According to PET-OMAD-S (machine-learned potential), rhombohedral S3MoO12 (R-3) has a unit cell volume (hexagonal axes, Z = 3) of 471.5 Å³ and a volume per atom of 9.822 Å³.